Computed values

chalcopyrite CdSnAs2 / r2SCAN+rVV10 / isochoric heat capacity (50 K) 38.8 J/(mol K) / isochoric heat capacity (100 K) 69.2 J/(mol K) / isochoric heat capacity (200 K) 90.0 J/(mol K) / isochoric heat capacity (298 K) 95.2 J/(mol K) / isochoric heat capacity (600 K) 98.4 J/(mol K) / isochoric heat capacity (1000 K) 99.2 J/(mol K); vs expt.: heat capacity = 97.6 J/(mol K)
Ba3Sr2CaTe6 (#12) / r2SCAN+rVV10 / isochoric heat capacity (50 K) 172 J/(mol K) / isochoric heat capacity (100 K) 256 J/(mol K) / isochoric heat capacity (200 K) 287 J/(mol K) / isochoric heat capacity (298 K) 294 J/(mol K) / isochoric heat capacity (600 K) 298 J/(mol K) / isochoric heat capacity (1000 K) 299 J/(mol K)
Ba2Mg4CoPt (#38), Amm2 order with 44% unlike pairs / PBEsol+DMFT / electronic heat capacity coefficient γ 20.808 mJ/(mol K²)
cooperite (PtS) / DFT (PBEsol) / lowest optical phonon at the zone centre (negative if imaginary) 107.2 cm⁻¹ / mean linear thermal expansion coefficient at 300 K 3.483 10⁻⁶/K / thermal expansion coefficient across the c axis at 300 K 2.455 10⁻⁶/K / thermal expansion coefficient along the c axis at 300 K 5.538 10⁻⁶/K / mean Grüneisen parameter at 300 K 0.739 / heat capacity at constant pressure at 300 K 43.16 J/(mol K); vs expt.: heat capacity = 10.37 cal/(mol K) (298 K)
Ti3AuN (#221), +3% biaxial strain in the (001) plane / PBEsol+DMFT / electronic heat capacity coefficient γ 24.785 mJ/(mol K²)
MgCd2O3 (#164) / DFT (r2SCAN) / entropy at 298.15 K 139.50 J/(mol K)
IrCo3GeSi3 (R3) / PBEsol+DMFT / electronic heat capacity coefficient γ 3.912 mJ/(mol K²)
YNi4B2 (#136) / DFT (r2SCAN) / energy above hull 83 meV/atom / cohesive energy 5.42 eV/atom / states at Fermi level 0.47 per eV per atom / unenhanced Sommerfeld coefficient 7.70 mJ/(mol K²) / density 7.49 g/cm³
TaTiCN (#25) / PBEsol+DMFT / electronic heat capacity coefficient γ 8.256 mJ/(mol K²)
CoPt3 (#194) / DFT (r2SCAN) / energy above hull 83 meV/atom / cohesive energy 5.49 eV/atom / states at Fermi level 1.13 per eV per atom / unenhanced Sommerfeld coefficient 10.68 mJ/(mol K²) / density 18.4 g/cm³ / formation energy with spin-orbit coupling -0.039 eV/atom
Pb2ZrTiO6 (#99) / DFT (r2SCAN) / density at 300 K 7.79 g/cm³ / static bulk modulus 95 GPa / bulk modulus at 0 K 95 GPa / bulk modulus at 300 K 98 GPa / heat capacity at constant pressure at 300 K 205 J/(mol K) / specific heat at 300 K 0.316 J/(g K); vs expt.: PbZr0.5Ti0.5O3 (alloy): bulk modulus = 76 GPa (ceramic, sample possibly porous)
SrWO2N (P1) / DFT (r2SCAN) / energy above hull 12 meV/atom / cohesive energy 6.24 eV/atom / states at Fermi level 0.15 per eV per atom / unenhanced Sommerfeld coefficient 1.80 mJ/(mol K²) / density 8.37 g/cm³ / formation energy with spin-orbit coupling -2.187 eV/atom
IrSbTe (#198) / PET-OMAD-S (machine-learned potential) / lowest optical phonon at the zone centre (negative if imaginary) 86.64 cm⁻¹ / mean linear thermal expansion coefficient at 300 K 6.944 10⁻⁶/K / mean Grüneisen parameter at 300 K 1.471 / heat capacity at constant pressure at 300 K 72.12 J/(mol K) / entropy at 298.15 K 105.30 J/(mol K)
Sc2Mg3Zn3 (#6) / DFT (r2SCAN) / energy above hull 70 meV/atom / cohesive energy 2.40 eV/atom / states at Fermi level 0.46 per eV per atom / unenhanced Sommerfeld coefficient 8.72 mJ/(mol K²) / density 3.94 g/cm³
Al2O3/La2O3-doped HfO2 glass (10.3 mol% Al2O3 and 4.6 mol% La2O3) / r2SCAN+rVV10 (remark: a learned potential made the glass) / vibrational entropy at 300 K 2.38 k_B per atom / zero-point energy 69.8 meV/atom
Co2Ni5Pt2 (#12) / DFT (r2SCAN) / energy above hull 33 meV/atom / cohesive energy 4.96 eV/atom / states at Fermi level 0.95 per eV per atom / unenhanced Sommerfeld coefficient 20.07 mJ/(mol K²) / density 12.5 g/cm³ / formation energy with spin-orbit coupling -0.056 eV/atom
stillwellite-type BaBPO5 / DFT (r2SCAN) / vibrational entropy (50 K) 12.0 J/(mol K) / vibrational entropy (100 K) 38.4 J/(mol K) / vibrational entropy (200 K) 88.8 J/(mol K) / vibrational entropy (298 K) 131.2 J/(mol K) / vibrational entropy (600 K) 234.4 J/(mol K) / vibrational entropy (1000 K) 325.6 J/(mol K)
CaMgPb (Pnma) / PET-OMAD-S (machine-learned potential) / lowest optical phonon at the zone centre (negative if imaginary) 44.92 cm⁻¹ / mean linear thermal expansion coefficient at 300 K 21.37 10⁻⁶/K / mean Grüneisen parameter at 300 K 1.582 / heat capacity at constant pressure at 300 K 74.22 J/(mol K) / entropy at 298.15 K 120.45 J/(mol K)
Fe2Ni (#71), +2% biaxial strain in the (010) plane / PBEsol+DMFT / electronic heat capacity coefficient γ 43.41 mJ/(mol K²)
LaTi2Rh2 (#139) / DFT (r2SCAN) / energy above hull 40 meV/atom / cohesive energy 5.52 eV/atom / states at Fermi level 0.93 per eV per atom / unenhanced Sommerfeld coefficient 10.90 mJ/(mol K²) / density 7.34 g/cm³
CuInO(AsO4) (#62) / PET-OMat, harmonic, at constant volume, on a structure that the potential relaxed and DFT didn't / harmonic heat capacity at 298 K by a learned potential 154.4 J/(mol K)
Pd3Ni5 (#123) / PBEsol+DMFT / electronic heat capacity coefficient γ 178.56 mJ/(mol K²)
RhV3S8 (C2) / r2SCAN+rVV10 / energy above hull 44 meV/atom / cohesive energy 4.68 eV/atom / states at Fermi level 0.02 per eV per atom / unenhanced Sommerfeld coefficient 0.7 mJ/(mol K²) / density 3.87 g/cm³
TaFe4Ni15 (P4/mmm) / DFT (r2SCAN) / energy above hull 16 meV/atom / cohesive energy 4.98 eV/atom / states at Fermi level 0.56 per eV per atom / unenhanced Sommerfeld coefficient 26.6 mJ/(mol K²) / density 9.61 g/cm³ / formation energy with spin-orbit coupling -0.156 eV/atom
Ag2GaInS4 (#82) / PET-OMAD-S (machine-learned potential) / lowest optical phonon at the zone centre (negative if imaginary) 29.55 cm⁻¹ / mean linear thermal expansion coefficient at 300 K 4.410 10⁻⁶/K / mean Grüneisen parameter at 300 K 0.495 / heat capacity at constant pressure at 300 K 184.08 J/(mol K) / entropy at 298.15 K 289.20 J/(mol K)
2H-CuGaO2 / PET-OMAD-S (machine-learned potential) / lowest optical phonon at the zone centre (negative if imaginary) 45.05 cm⁻¹ / mean linear thermal expansion coefficient at 300 K 7.146 10⁻⁶/K / thermal expansion coefficient across the c axis at 300 K 11.15 10⁻⁶/K / thermal expansion coefficient along the c axis at 300 K -0.860 10⁻⁶/K / mean Grüneisen parameter at 300 K 1.108 / heat capacity at constant pressure at 300 K 78.64 J/(mol K)
TiO2-GeO2-Al2O3 glass (37.2 mol% GeO2 and 9.3 mol% Al2O3, balance TiO2) / r2SCAN+rVV10 (remark: a learned potential made the glass) / vibrational entropy at 300 K 2.03 k_B per atom / zero-point energy 79.3 meV/atom
Ce2PaNp3P6 (#12) / DFT (r2SCAN) / energy above hull 2 meV/atom / cohesive energy 5.58 eV/atom / states at Fermi level 0.61 per eV per atom / unenhanced Sommerfeld coefficient 17.2 mJ/(mol K²) / density 8.03 g/cm³
8H-Ba2CrTaO6 / r2SCAN+U / isochoric heat capacity (50 K) 37 J/(mol K) / isochoric heat capacity (100 K) 92 J/(mol K) / isochoric heat capacity (200 K) 163 J/(mol K) / isochoric heat capacity (298 K) 199 J/(mol K) / isochoric heat capacity (600 K) 234 J/(mol K) / isochoric heat capacity (1000 K) 244 J/(mol K)
Cu5Zn8 with 2 of 10 Cu atoms replaced by Pd / DFT (r2SCAN) / volume change on forming from the elements -3.06 % / heat of formation -0.184 eV/atom / energy above competing phases 0.0079 eV/atom
Sc4Pt3Cu (R-3m) / DFT (r2SCAN) / energy above hull 7 meV/atom / cohesive energy 5.71 eV/atom / states at Fermi level 0.54 per eV per atom / unenhanced Sommerfeld coefficient 10.16 mJ/(mol K²) / density 9.82 g/cm³ / formation energy with spin-orbit coupling -1.067 eV/atom
CsBiN (#12) / r2SCAN+rVV10 / energy above hull 29 meV/atom / cohesive energy 3.05 eV/atom / states at Fermi level 0.34 per eV per atom / unenhanced Sommerfeld coefficient 2.43 mJ/(mol K²) / density 5.71 g/cm³ / formation energy with spin-orbit coupling -0.366 eV/atom